Calculated properties

| formula | symmetry | case | method | remark | result | experimental value |
|---|---|---|---|---|---|---|
| lanthanum manganese gallium sulfide La3MnGaS7 | P63, No. 173 | - | HSE06 hybrid DFT | not the ground state | formation energy -1.93 eV atom⁻¹ | - |
| ZnMgSeS | P3m1, No. 156 | thulium substitutional on zinc | HSE06 hybrid DFT | 4f levels left out | donor level (1+/0) above Ev 2.81 eV; donor level (1+/0) below Ec 0.04 eV | - |
| amorphous Ge31In18S41Te10 | - | - | r2SCAN+rVV10 | a learned potential made the glass | electronic dielectric constant 11.2; ε(0) 24.5 | - |
| Pb3P4O13 | P-1 | - | HSE06+D3 | - | formation energy -2.09 eV atom⁻¹ | - |
| Li3TlIn2O6 | C2/m | - | r2SCAN shifted to the HSE06 gap | - | RI (λ = 589 nm, ⊥ ab plane) 2.03; a-axis refractive index at 589 nm 2.09; refractive index nb at 589 nm 2.09 | - |
| titanium iron phosphide Ti2FeP | P21/m, No. 11 | - | r2SCAN meta-GGA | - | shortest Fe–P bond length 2.28 Å; shortest Ti–Fe bond length 2.48 Å | - |
| titanium oxide Ti2O3 | Pbca, No. 61 | - | r2SCAN+U | - | density 4.50 g/cm³ | Ti2O3 (corundum type, R-3c): density = 4486 kg/m³ |
| V6CrMn | Amm2 | - | r2SCAN meta-GGA | - | cell volume per atom 12.9 A^3/atom | - |